[G0W0@r²SCAN] bismuth indium selenide (BiInSe) in Pnma: calculated band gap by G0W0 = 1.11 eV
[r²SCAN + spin-orbit coupling] As₂S₅ in C2/c: undoped Seebeck coefficient (900 K) = -82 μV/K
[r²SCAN+rVV10] IrPSeS₃ in C2/m: bulk over shear modulus = 1.93, longitudinal sound speed = 3.58 km/s, transverse sound speed = 1.98 km/s, mean sound speed = 2.21 km/s, Debye temperature = 239 K, minimum lattice thermal conductivity = 0.55 W/(m K)
[PBEsol] ScTa3C3 in I4132: formation energy = -0.71 eV/atom